Simulation summary

Within r²SCAN with HSE06 band edges, O<sub>Ge</sub> in zinc-blende Ge<sub>0.5</sub>Si<sub>0.5</sub> (#216) is found to have a unpaired electrons (charge 0) of 0.00, a unpaired electrons (charge -1) of 1 and a unpaired electrons (charge -2) of 0.00.
Sr<sub>3</sub>GeO<sub>5</sub> (#215) was studied in r2SCAN, where its strongest Raman line equals 767 cm-1, its strongest Raman line percent of area equals 61, its strongest Raman line efficiency equals 130 ×10⁻⁹ per cm per sr, its total Raman efficiency equals 210 ×10⁻⁹ per cm per sr and its mean electronic permittivity equals 3.21.
Within HSE06 + spin-orbit coupling, holes in CaZnGe (#187) is found to have a highest power factor over relaxation time (300 K) of 1.5 ×10¹⁰ W/(m K² s) and a highest power factor over relaxation time (600 K) of 3.9 ×10¹⁰ W/(m K² s).
Within r²SCAN+rVV10, C18H15NO6 (P-1) is found to have a mean electron effective mass of 6.40 electron masses.